Simulation summary

1. IrGeAs [P21/c]: r²SCAN Pugh's ratio B/G 1.49, longitudinal wave velocity 5.36 km s⁻¹, transverse speed of sound 3.19 km s⁻¹, mean sound speed 3.53 km s⁻¹, Debye temperature T_D 408 K, minimum lattice thermal conductivity κ_min 0.99 W/mK
2. Cu4Au3Al2 [P-1]: r²SCAN (remark: metallic, and in good metals electrons carry most of the heat) Pugh's ratio B/G 4.52, longitudinal wave velocity 4.07 km s⁻¹, transverse speed of sound 1.68 km s⁻¹, mean sound speed 1.90 km s⁻¹, Debye temperature T_D 235 K, minimum lattice thermal conductivity κ_min 0.71 W/mK
3. C2Fe2O7 [P321]: r2SCAN+U Pugh's ratio B/G 1.83, longitudinal wave velocity 2.99 km s⁻¹, transverse speed of sound 1.68 km s⁻¹, mean sound speed 1.87 km s⁻¹, Debye temperature T_D 213 K, minimum lattice thermal conductivity κ_min 0.52 W/mK
4. Mg3Pd2Ga2 [R-3m]: r²SCAN (remark: metallic, and in good metals electrons carry most of the heat) Pugh's ratio B/G 2.06, longitudinal wave velocity 4.94 km s⁻¹, transverse speed of sound 2.68 km s⁻¹, mean sound speed 2.99 km s⁻¹, Debye temperature T_D 346 K, minimum lattice thermal conductivity κ_min 0.86 W/mK
5. LaCu2In2 [C2/m]: r²SCAN (remark: metallic, and in good metals electrons carry most of the heat) Pugh's ratio B/G 3.37, longitudinal wave velocity 3.69 km s⁻¹, transverse speed of sound 1.70 km s⁻¹, mean sound speed 1.92 km s⁻¹, Debye temperature T_D 205 K, minimum lattice thermal conductivity κ_min 0.51 W/mK
6. Be3Ge3Mn4O12S [P-43n]: r2SCAN+U Pugh's ratio B/G 2.77, longitudinal wave velocity 6.61 km s⁻¹, transverse speed of sound 3.26 km s⁻¹, mean sound speed 3.66 km s⁻¹, Debye temperature T_D 462 K, minimum lattice thermal conductivity κ_min 1.3 W/mK
7. Ca2Ga2Ru [Immm]: r²SCAN (remark: metallic, and in good metals electrons carry most of the heat) Pugh's ratio B/G 2.11, longitudinal wave velocity 4.34 km s⁻¹, transverse speed of sound 2.34 km s⁻¹, mean sound speed 2.61 km s⁻¹, Debye temperature T_D 277 K, minimum lattice thermal conductivity κ_min 0.64 W/mK
8. O4Sc2Zn [Fd-3m]: r²SCAN Pugh's ratio B/G 2.05, longitudinal wave velocity 7.87 km s⁻¹, transverse speed of sound 4.28 km s⁻¹, mean sound speed 4.77 km s⁻¹, Debye temperature T_D 623 K, minimum lattice thermal conductivity κ_min 1.8 W/mK
9. Al2Ba3Ga2 [Immm]: r²SCAN (remark: metallic, and in good metals electrons carry most of the heat) Pugh's ratio B/G 2.00, longitudinal wave velocity 3.29 km s⁻¹, transverse speed of sound 1.80 km s⁻¹, mean sound speed 2.01 km s⁻¹, Debye temperature T_D 185 K, minimum lattice thermal conductivity κ_min 0.37 W/mK
10. CuO7V2Zn [C2]: r²SCAN Pugh's ratio B/G 2.09, longitudinal wave velocity 5.28 km s⁻¹, transverse speed of sound 2.86 km s⁻¹, mean sound speed 3.19 km s⁻¹, Debye temperature T_D 402 K, minimum lattice thermal conductivity κ_min 1.1 W/mK
11. GeNb3O6 [P6_3/mcm]: r²SCAN (remark: metallic, and in good metals electrons carry most of the heat) Pugh's ratio B/G 2.19, longitudinal wave velocity 6.04 km s⁻¹, transverse speed of sound 3.22 km s⁻¹, mean sound speed 3.60 km s⁻¹, Debye temperature T_D 452 K, minimum lattice thermal conductivity κ_min 1.2 W/mK
12. Sr2NiIrGa4 [Amm2]: r²SCAN (remark: metallic, and in good metals electrons carry most of the heat) Pugh's ratio B/G 1.94, longitudinal wave velocity 3.97 km s⁻¹, transverse speed of sound 2.19 km s⁻¹, mean sound speed 2.44 km s⁻¹, Debye temperature T_D 265 K, minimum lattice thermal conductivity κ_min 0.62 W/mK
13. NaCu(IO3)3 [P-1]: r²SCAN Pugh's ratio B/G 1.90, longitudinal wave velocity 3.23 km s⁻¹, transverse speed of sound 1.80 km s⁻¹, mean sound speed 2.00 km s⁻¹, Debye temperature T_D 242 K, minimum lattice thermal conductivity κ_min 0.63 W/mK
14. K2S2O6 [P321]: r²SCAN Pugh's ratio B/G 1.52, longitudinal wave velocity 3.54 km s⁻¹, transverse speed of sound 2.09 km s⁻¹, mean sound speed 2.32 km s⁻¹, Debye temperature T_D 267 K, minimum lattice thermal conductivity κ_min 0.64 W/mK
15. C4H6O6 [P21]: r2SCAN+rVV10 Pugh's ratio B/G 1.69, longitudinal wave velocity 4.84 km s⁻¹, transverse speed of sound 2.78 km s⁻¹, mean sound speed 3.09 km s⁻¹, Debye temperature T_D 455 K, minimum lattice thermal conductivity κ_min 1.4 W/mK
16. Ag2Se4SiSr [I222]: r2SCAN+rVV10 Pugh's ratio B/G 2.72, longitudinal wave velocity 3.56 km s⁻¹, transverse speed of sound 1.77 km s⁻¹, mean sound speed 1.98 km s⁻¹, Debye temperature T_D 203 K, minimum lattice thermal conductivity κ_min 0.47 W/mK